Simulation summary

Task: estimate the r²SCAN's bands fitted to HSE06's (with spin-orbit coupling) result for ordered CdSe0.5S0.5 [P3m1].
Answer: band gap of the bands used, in HSE06 with spin-orbit coupling 1.62 eV

Task: estimate the r²SCAN's bands fitted to HSE06's (with spin-orbit coupling) result for ThOTe [P4/nmm].
Answer: band gap of the bands used, in HSE06 with spin-orbit coupling 0.15 eV

Task: estimate the r²SCAN's bands fitted to HSE06's (with spin-orbit coupling) result for wurtzite CdSe.
Answer: band gap of the bands used, in HSE06 with spin-orbit coupling 1.41 eV

Task: estimate the r²SCAN's bands fitted to HSE06's (with spin-orbit coupling) result for InBP2 [I-42d] (temperature: 300, bands: hse06, carriers: holes, doping: 19).
Answer: band gap of the bands used, in HSE06 with spin-orbit coupling 1.42 eV